* Au3Ni2Ti3 (P-62m): GGA-PBEsol lowest optical phonon at the zone centre (negative if imaginary) 73.80 cm⁻¹
* Al4S4SeTe (Cm), (100)-plane biaxial strain: -3%: r2SCAN+D3(BJ) lowest optical phonon at the zone centre (negative if imaginary) 41.92 cm⁻¹
* BLuS3 (C2/m), lattice parameters set to LaBS3 values: r²SCAN lowest optical phonon at the zone centre (negative if imaginary) 54.40 cm⁻¹, mean electronic relative permittivity 6.271, long-wavelength refractive index (mean over directions) 2.504
* AgInMg2Se4 (I-42m), (100)-plane biaxial strain: +1.5%: r²SCAN lowest optical phonon at the zone centre (negative if imaginary) 46.78 cm⁻¹, mean electronic relative permittivity 5.602, long-wavelength refractive index (mean over directions) 2.367
* NNbS (Immm): r²SCAN lowest optical phonon at the zone centre (negative if imaginary) 136.3 cm⁻¹
* In2Al2NAs3 (P3m1), on the lattice of In2Al2NP3: HSE lowest optical phonon at the zone centre (negative if imaginary) 34.83 cm⁻¹
* vacancy-ordered double perovskite cesium hafnium iodide: HISS lowest optical phonon at the zone centre (negative if imaginary) 11.93 cm⁻¹
* LiLaRhSb (F-43m): optB88-vdW lowest optical phonon at the zone centre (negative if imaginary) 92.85 cm⁻¹